Simulation summary

orthorhombic ordered CsLi2Sb0.5As0.5 in Pmm2, no. 25 | DFT-HSE06 | computed band gap Eg: 1.31 eV
calcite CaCO3 in R-3c | DFT-PBEsol | computed smallest direct gap: 5.15 eV
trigonal SiC in P-3m1, no. 164, no spin | DFT-r2SCAN | computed smallest direct gap: 2.11 eV; vs experiment: SiC (cubic, F-43m): smallest direct gap = 6.0 eV (300 K)
Ta2GaC MAX phase in P6_3/mmc, no. 194 | DFT-r2SCAN | elastic shear modulus: 122 GPa | E-modulus: 307 GPa
Na2S in P63/mmc | DFT-r2SCAN (remark: has imaginary modes) | largest imaginary phonon frequency: -90 cm^-1 | highest phonon frequency ω_max: 334 cm^-1 | highest zone-center longitudinal optical phonon frequency: 334 cm^-1
rhombohedral SnVS2 (tin vanadium sulfide) in R-3m, no. 166 | DFT-r2SCAN | electric field gradient Vzz at S: 3.44 ×10²¹ V/m² | EFG asymmetry (S): 0.32 | magnitude of the S quadrupole coupling constant: 5.78 MHz | max. NQR freq. (S): 2.94 MHz
Nb3VSe8 in R-3m | r2SCAN+rVV10 | ΔEf: -0.94 eV/atom
cubic intermetallic Ta3In in Pm-3n, no. 223 | PBEsol+SOC | computed band gap Eg: 0.00 eV
monoclinic Cs2AsTe3 in P2_1/c, no. 14 | r2SCAN+rVV10 | electric field gradient Vzz at As: -13.3 ×10²¹ V/m² | EFG asymmetry (As): 0.47 | magnitude of the As quadrupole coupling constant: 100 MHz | max. NQR freq. (As): 51.9 MHz
orthorhombic intermetallic MgRuAl4 in Pmma, no. 51 | DFT-r2SCAN | avg. Bader charge (Mg): 1.55 e | avg. Bader charge (Ru): -4.35 e | avg. Bader charge (Al): 0.70 e
Pb3S2Se in Cm, neutral S-on-Pb antisite (site 6 of 6), 36-atom cell | DFT-HSE06 | computed largest energy gap near the Fermi level: 0.783 eV | computed energy separation between the highest filled and lowest empty states: 0.783 eV
diamond-cubic C, In interstitial migration, charge state +1 | RPA+ on HSE06's orbitals (remark: In r2SCAN a form with the displaced host atom further from the guest, or the host further rearranged, lies up to 0.6 eV below the lowest compact form; At the highest saddle the closed shell isn't the lowest electronic state; If the spin changes on the way, to 2 unpaired electrons, the barrier in r2SCAN could be as low as 4.68 eV; If the spin changes on the way, to 2 unpaired electrons, the barrier in HSE06 could be as low as 4.81 eV; r2SCAN's value in the smaller cell, where this and the later corrections are taken, differs from the larger cell's by 0.28 eV; HSE06's own value at that k-point differs by 0.52 eV from that with the cell's usual sampling, so the defect's levels disperse or its state differs) | migration energy for three-dimensional diffusion: 4.88 eV